Calculations on Bi1 O6 Sn1 Sr2 [P2$_{1}$/c, monoclinic] with DFT (r2SCAN) yield an energy above hull of 43 meV/atom, a cohesive energy of 4.81 eV/atom, a states at Fermi level of 0.19 per eV per atom, an unenhanced Sommerfeld coefficient of 4.5 mJ/(mol K²), a density of 6.88 g/cm³ and a formation energy with spin-orbit coupling of -2.143 eV/atom.
Calculations on Mn3 O5 [P$\bar{1}$, triclinic] with DFT (r2SCAN) yield an energy above hull of 29 meV/atom, a cohesive energy of 5.01 eV/atom, a states at Fermi level of 0.09 per eV per atom, an unenhanced Sommerfeld coefficient of 1.68 mJ/(mol K²) and a density of 5.04 g/cm³.